* SnTa$_2$O$_6$ [No. 12]: r2SCAN shifted to the HSE06 gap refractive index at long wavelengths 2.17, electronic permittivity 4.73, refractive index at 589 nm 2.26, birefringence at long wavelengths 0.206, birefringence at 589 nm 0.242, Abbe number 18; vs lab value: SnTa2O6 (C2/c): refractive index = 2.418 (at 589 nm, middle principal value)
* ZnAl$_4$As$_4$Se [No. 160]: r2SCAN shifted to the HSE06 gap refractive index at long wavelengths 2.76, electronic permittivity 7.64, refractive index at 589 nm 3.00, birefringence at long wavelengths 0.018, birefringence at 589 nm 0.030, onset of direct absorption at 1 per μm 2.66 eV
* CdGa$_2$Po$_4$ [No. 82]: r2SCAN+rVV10 shifted to the HSE06 gap refractive index at long wavelengths 3.46, electronic permittivity 11.9, refractive index at 589 nm 4.41, birefringence at long wavelengths 0.048, birefringence at 589 nm 0.036, onset of direct absorption at 1 per μm 0.81 eV
* FrLi$_2$H$_3$ [No. 63]: r2SCAN shifted to the HSE06 gap refractive index at long wavelengths 1.67, electronic permittivity 2.80, refractive index at 589 nm 1.72, birefringence at long wavelengths 0.012, birefringence at 589 nm 0.011, Abbe number 21
* Suzuki-type Na$_6$MnCl$_8$: r2SCAN+U shifted to the HSE06 gap refractive index at long wavelengths 1.61, electronic permittivity 2.59, refractive index at 589 nm 1.63, Abbe number 46, onset of direct absorption at 1 per μm 6.11 eV, computed onset above band gap 0.66 eV
* CeHoH$_2$I$_4$ [No. 187]: r2SCAN+rVV10 shifted to the HSE06 gap refractive index at long wavelengths 2.10, electronic permittivity 4.39, refractive index at 589 nm 2.15, birefringence at long wavelengths 0.030, birefringence at 589 nm 0.042, Abbe number 29
* C$_5$H$_5$N$_3$O$_4$ [No. 14]: r2SCAN+rVV10 shifted to the HSE06 gap refractive index at long wavelengths 1.81, electronic permittivity 3.29, refractive index at 589 nm 1.88, birefringence at long wavelengths 0.280, birefringence at 589 nm 0.304, Abbe number 16
* Cs2ReBr5F [I4mm]: r2SCAN+rVV10 shifted to the HSE06 gap refractive index at long wavelengths 1.87, electronic permittivity 3.50, refractive index at 589 nm 1.93, birefringence at long wavelengths 0.102, birefringence at 589 nm 0.128, Abbe number 17
* Rb2KPuF6 [P21/c]: r2SCAN shifted to the HSE06 gap refractive index at long wavelengths 1.44, electronic permittivity 2.07, refractive index at 589 nm 1.45, birefringence at long wavelengths 0.011, birefringence at 589 nm 0.012, Abbe number 75
* K$_2$LiGa$_3$F$_{12}$ [No. 166]: r2SCAN shifted to the HSE06 gap refractive index at long wavelengths 1.39, electronic permittivity 1.93, refractive index at 589 nm 1.40, birefringence at long wavelengths 0.011, birefringence at 589 nm 0.012, Abbe number 100
* Tl$_3$AgF$_6$ [No. 12]: r2SCAN shifted to the HSE06 gap refractive index at long wavelengths 1.86, electronic permittivity 3.47, refractive index at 589 nm 1.93, birefringence at long wavelengths 0.018, birefringence at 589 nm 0.026, Abbe number 15
* Ba$_2$CuWO$_6$ [No. 12]: r2SCAN shifted to the HSE06 gap refractive index at long wavelengths 2.09, electronic permittivity 4.37, refractive index at 589 nm 2.15, birefringence at long wavelengths 0.109, birefringence at 589 nm 0.137, Abbe number 24
* Sr$_2$CaS$_3$ [No. 164]: r2SCAN+rVV10 shifted to the HSE06 gap refractive index at long wavelengths 2.09, electronic permittivity 4.38, refractive index at 589 nm 2.17, birefringence at long wavelengths 0.001, birefringence at 589 nm 0.002, Abbe number 19
* Ba$_2$TeSe [No. 160]: r2SCAN+rVV10 shifted to the HSE06 gap refractive index at long wavelengths 2.28, electronic permittivity 5.19, refractive index at 589 nm 2.44, birefringence at long wavelengths 0.080, birefringence at 589 nm 0.106, Abbe number 8.9
* Rb$_3$PbZn$_2$F$_9$ [No. 164]: r2SCAN shifted to the HSE06 gap + spin-orbit coupling refractive index at long wavelengths 1.59, electronic permittivity 2.53, refractive index at 589 nm 1.61, birefringence at long wavelengths 0.007, birefringence at 589 nm 0.006, Abbe number 43
* Tl3La2DyTe6 [C2/m]: r2SCAN+rVV10 shifted to the HSE06 gap refractive index at long wavelengths 2.92, electronic permittivity 8.54, refractive index at 589 nm 3.36, birefringence at long wavelengths 0.022, birefringence at 589 nm 0.009, onset of direct absorption at 1 per μm 2.38 eV